{"compound": "trigonal tellurium", "space_group": "#152", "method": "PBE+D3(BJ)", "unit cell volume (3 atoms) [Å³]": 96.12, "volume per atom [Å³]": 32.04}
{"compound": "V2NiSi2", "space_group": "#127", "method": "DFT-PBEsol", "unit cell volume [Å³]": 123.2, "number of atoms in the cell": 10}
{"compound": "spinel CoNi2O4", "space_group": "#227", "method": "DFT-PBEsol", "remark": "doubtful", "unit cell volume (Z = 8) [Å³]": 521.1, "volume per atom [Å³]": 9.305}
{"compound": "lithium fluoride (LiF)", "method": "PBE+D3(BJ)", "unit cell volume [Å³]": 65.42, "number of atoms in the cell": 8}
{"compound": "LiCuO2", "space_group": "#166", "method": "DFT-PBEsol", "remark": "not the ground state", "unit cell volume (hexagonal axes) [Å³]": 103.1, "number of formula units Z": 3}
{"compound": "La2Ga4Si4ON", "space_group": "P4/mmm", "method": "DFT-r2SCAN", "unit cell volume (Z = 1) [Å³]": 221.0, "volume per atom [Å³]": 18.42}
{"compound": "Ni5B3O9F", "space_group": "#8", "method": "PBE+U", "unit cell volume (36 atoms) [Å³]": 353.5}
{"compound": "TcSi", "space_group": "#187", "method": "DFT-r2SCAN", "unit cell volume (Z = 1) [Å³]": 27.94, "volume per atom [Å³]": 13.97}
{"compound": "TcCo", "space_group": "#51", "method": "DFT-r2SCAN", "unit cell volume [Å³]": 49.16, "number of formula units Z": 2}
{"compound": "RhIn3", "space_group": "Pnma", "method": "DFT-r2SCAN", "unit cell volume (16 atoms) [Å³]": 332.5, "volume per atom [Å³]": 20.78}
{"compound": "RbCdVBr6", "space_group": "#5", "method": "r2SCAN+U+rVV10", "unit cell volume [Å³]": 610.0, "number of atoms in the cell": 18, "volume per atom [Å³]": 33.89}
{"compound": "LaB6H", "space_group": "P4/mmm", "method": "DFT-r2SCAN", "unit cell volume [Å³]": 74.56, "number of atoms in the cell": 8, "volume per atom [Å³]": 9.320}
{"compound": "half-Heusler TiPtSn", "space_group": "#216", "method": "DFT-r2SCAN", "unit cell volume [Å³]": 237.0, "number of atoms in the cell": 12}
{"compound": "alpha-sodium cobalt oxide", "method": "DFT-PBEsol", "unit cell volume (hexagonal axes, 12 atoms) [Å³]": 111.3}
{"compound": "CdZn2Se2Te", "space_group": "#156", "method": "DFT-HSE06", "unit cell volume (6 atoms) [Å³]": 161.9, "volume per atom [Å³]": 26.98}
{"compound": "IrRh2", "space_group": "P-3m1", "method": "MACE-MPA-0 (machine-learned potential)", "unit cell volume [Å³]": 42.63, "number of formula units Z": 1}